Calculated properties

| crystal | symmetry | method | result |
|---|---|---|---|
| HoRhZn | Pnma | r2SCAN meta-GGA | volume of the unit cell (Z = 4) 219.2 Å³; volume per atom 18.27 Å³ |
| Y5Ga3Ge | Cm | HSE06 hybrid DFT | unit cell volume 444.4 Å³; number of atoms in the cell 18 |
| GaSb | R-3m | AM05 | unit cell volume (hexagonal axes, 12 atoms) 347.8 Å³ |
| silver lead pyrophosphate | P-1 | r2SCAN meta-GGA | cell volume (24 atoms) 334.3 Å³ |
| ordered In0.5Al0.5Sb | P-4m2 | r2SCAN+rVV10 | unit cell volume (4 atoms) 127.5 Å³; volume per atom 31.88 Å³ |
| AuHfPd | I4mm | r2SCAN meta-GGA | volume of the unit cell (6 atoms) 105.2 Å³ |
| Ir8MgSc3 | P3m1 | r2SCAN meta-GGA | unit-cell volume 197.2 Å³; number of atoms in the cell 12; volume per atom 16.43 Å³ |
| alpha-lead(II) oxide | - | rev-vdW-DF2 | unit cell volume (4 atoms) 81.95 Å³; volume per atom 20.49 Å³ |